compound; space group; theory; remark; total magnetic moment per formula unit [μB]
lithium metathiogermanate (Li2GeS3); Cmc21; r2SCAN; -; 0.00
BaPt; P63/mmc; r2SCAN+rVV10; -; 0.00
BaMn2As2O10; Fddd; PBE+U; another spin order may be lower; 6.0
BaNi2In8O15; Cmc21; r2SCAN+U; -; 0.00
W4CoAl3; Cm; HSE06; another spin order may be lower; 2.16
V6NiBe; Pm-3; r2SCAN; the magnetic order is undecided; 1.49
Ba2RuHgO6; Fm-3m; PBEsol+SOC; another spin order may be lower; 1.98
Co2NI; P3m1; PBE; "doubtful; another spin order may be lower"; 0.60